DFT results

Ta2MoBSb (Cmcm, #63)
functional: r2SCAN+rVV10
cell volume: 332.0 Å³
number of atoms in the cell: 20

LiCd2GaS4 (I-42m, #121)
functional: r2SCAN-L
cell volume (16 atoms): 363.5 Å³

Tb3Ni7B2 (P6_3/mmc, #194)
functional: PBE
cell volume: 319.7 Å³
number of atoms in the cell: 24

HfSe2 (I41/amd)
functional: PBE
cell volume: 324.0 Å³
number of formula units Z: 4

ordered RuAs1.5P0.5 (Pm, #6)
functional: r²SCAN
cell volume: 97.71 Å³
number of atoms in the cell: 6

SnO2 (P6222)
functional: PBEsol
cell volume (Z = 3): 203.6 Å³

TiCd2 (P6_3/mmc, #194)
functional: SevenNet-l3i5 (machine-learned potential)
cell volume: 253.2 Å³
number of formula units Z: 4

CuZr (Cm, #8)
functional: PBEsol
cell volume (Z = 8): 270.0 Å³
volume per atom: 16.88 Å³

NbOF2 (C2, #5)
functional: r2SCAN+D4
cell volume: 209.9 Å³
number of formula units Z: 4

LiBC (P6_3/mmc, #194)
functional: r²SCAN
cell volume: 45.60 Å³
number of formula units Z: 2
volume per atom: 7.600 Å³

CdInPS (R3m, #160)
functional: HSE06+D3
cell volume (hexagonal axes, 12 atoms): 295.8 Å³

LiCaScF6 (P-6, #174)
functional: r²SCAN
cell volume: 96.01 Å³
number of formula units Z: 1
volume per atom: 10.67 Å³

WSbO4 (Pnc2)
functional: PBEsol
remark: doubtful: two programs disagree under PBEsol
cell volume: 171.8 Å³
number of formula units Z: 2

MnC18N5H16O4 (P-1)
functional: r2SCAN+rVV10
cell volume: 411.5 Å³
number of atoms in the cell: 44

CsAcTe2 (P6_3/mmc, #194)
functional: r2SCAN+rVV10
cell volume: 364.9 Å³
number of formula units Z: 2
volume per atom: 45.61 Å³

CsH (Fd-3m, #227)
functional: r2SCAN+rVV10
cell volume: 489.0 Å³
number of atoms in the cell: 16

tetragonal SrC2 (I4/mmm)
functional: PBEsol
cell volume (6 atoms): 110.5 Å³

Ti3O5 (C2/m, #12)
functional: r2SCAN+U
cell volume (Z = 2): 178.7 Å³

MnCdTe2 (P-3m1)
functional: PET-OMat-S (machine-learned potential)
cell volume (Z = 1): 107.1 Å³
volume per atom: 26.78 Å³

ZnSnAs2 (P3m1, #156)
functional: PET-MAD-S 1.6 (machine-learned potential)
cell volume (4 atoms): 101.8 Å³

Ge2Si2N4SO (Cm, #8)
functional: PBE
cell volume: 270.7 Å³
number of atoms in the cell: 20

Li2Ag2Sn (R3m)
functional: r²SCAN
cell volume (hexagonal axes, 15 atoms): 263.0 Å³

antifluorite Na2Se (Fm-3m, #225)
functional: PET-OMat-S (machine-learned potential)
cell volume: 322.1 Å³
number of formula units Z: 4
volume per atom: 26.84 Å³

MgSc2Ge2 (P4/mbm, #127)
functional: SevenNet-l3i5 (machine-learned potential)
cell volume (Z = 2): 195.3 Å³